* ordered Sn0.5Ge0.5O2 in I4_1md: PBE energy of mixing from SnO2 and GeO2 in the P42/mnm structure 42.20 meV/atom
* ordered Sn0.75Ge0.25O2 in Immm: PBE energy of mixing from SnO2 and GeO2 in the P42/mnm structure 30.41 meV/atom